Calculations on the scandium hafnium phosphide ScHf2P (Cmcm, no. 63) with DFT (r2SCAN) yield a unit cell volume of 312.8 Å³ and a number of atoms in the cell of 16.

With DFT (r2SCAN), we obtain for intermetallic ZrIn2Al (I4/mmm, no. 139) a unit cell volume of 165.1 Å³, a number of formula units Z of 2 and a volume per atom of 20.64 Å³.